Computed values

At the r²SCAN level, Mg2PdO4 (Cmmm) shows an rms displacement of O along the a axis at 298 K of 0.073 angstrom, an rms vibrational amplitude of O in the b direction at 298 K of 0.069 angstrom and a root-mean-square displacement of oxygen along the c axis at 298 K of 0.067 angstrom.
At the r²SCAN level, SrGa4O7 (C2/c) shows an rms displacement of Sr along the a axis at 298 K of 0.102 angstrom, an rms vibrational amplitude of Sr in the b direction at 298 K of 0.089 angstrom, a root-mean-square displacement of strontium along the c axis at 298 K of 0.088 angstrom, an rms displacement of Ga along the a axis at 298 K of 0.083 angstrom, an rms vibrational amplitude of Ga in the b direction at 298 K of 0.079 angstrom and a root-mean-square displacement of gallium along the c axis at 298 K of 0.076 angstrom.
At the r²SCAN level, BiGa2AlB4O12 (C2, No. 5) shows an rms displacement of Bi along the a axis at 298 K of 0.075 angstrom, an rms vibrational amplitude of Bi in the b direction at 298 K of 0.071 angstrom, a root-mean-square displacement of bismuth along the c axis at 298 K of 0.072 angstrom, an rms displacement of Ga along the a axis at 298 K of 0.062 angstrom, an rms vibrational amplitude of Ga in the b direction at 298 K of 0.060 angstrom and a root-mean-square displacement of gallium along the c axis at 298 K of 0.060 angstrom.
At the r²SCAN+rVV10 level, CsErSiS4 (P212121) shows an rms displacement of Si along the a axis at 298 K of 0.098 angstrom, an rms vibrational amplitude of Si in the b direction at 298 K of 0.095 angstrom, a root-mean-square displacement of silicon along the c axis at 298 K of 0.105 angstrom, an rms displacement of S along the a axis at 298 K of 0.110 angstrom, an rms vibrational amplitude of S in the b direction at 298 K of 0.109 angstrom and a root-mean-square displacement of sulfur along the c axis at 298 K of 0.112 angstrom.